r²SCAN gives Pt3Au (R-3m) a cell volume V (hexagonal axes) of 189.5 Å³, a number of formula units Z of 3 and a volume per atom of 15.79 Å³.

GGA-PBEsol predicts that KYSiS₄ (P2₁) has a cell volume V (14 atoms) of 336.4 Å³.